First-principles data

| Formula | Space group | System | Functional | Result |
|---|---|---|---|---|
| Li<sub>8</sub>Cu<sub>5</sub>O<sub>10</sub> | #8 | - | r2SCAN | calculated VBM–CBM gap 0.3 eV |
| Sc2Fe5SiB2 | Pbam | - | r2SCAN | EFG tensor eigenvalue V<sub>zz</sub> for Sc -2.29 ×10²¹ V/m²; EFG asymmetry parameter η at the Sc site 0.37; abs(C<sub>Q</sub>) for Sc 12.2 MHz; position of the highest-frequency peak in the scandium NQR spectrum 2.58 MHz; EFG tensor eigenvalue V<sub>zz</sub> for Si 2.20 ×10²¹ V/m²; EFG asymmetry parameter η at the Si site 0.28 |
| Fe<sub>3</sub>Rh<sub>2</sub>Ir<sub>4</sub> | #12 | - | r2SCAN | N(E<sub>F</sub>) with SOC 0.73 per eV per atom; atomisation energy per atom including spin-orbit effects 5.64 eV atom⁻¹ |
| ordered BiSbTe<sub>1.5</sub>Se<sub>1.5</sub> | #160 | - | r2SCAN+rVV10 | Te 5s electron count per atom (filled states) 1.9; band center ε_5s − E<sub>VBM</sub> of occupied Te states -11.02 eV; Te 5p electron count per atom (filled states) 4.2; band center ε_5p − E<sub>VBM</sub> of occupied Te states -2.53 eV; Se 4p electron count per atom (filled states) 4.6; band center ε_4p − E<sub>VBM</sub> of occupied Se states -2.80 eV |
| ordered Cs<sub>0.5</sub>Rb<sub>0.5</sub>TcO<sub>4</sub> | #166 | - | r2SCAN | formation energy relative to the convex hull 19 meV atom⁻¹; cohesive energy (E<sub>coh</sub>) 4.89 eV atom⁻¹; ρ 3.79 g/cm^3 |
| wolframite-type ZnWO<sub>4</sub> | - | - | r2SCAN | self-trapped hole (STH) level above E<sub>v</sub> 1.52 eV; self-trapped hole (STH) binding energy 0.407 eV |
| CaAg<sub>2</sub>Se<sub>2</sub>(11-20) | #164 | 4.3 Å film | mBEEF | calculated minimum direct band gap 1.597 eV |
| Sr<sub>2</sub>IrCuIn<sub>4</sub> | #38 | - | r2SCAN | V/N 24 Å3/atom |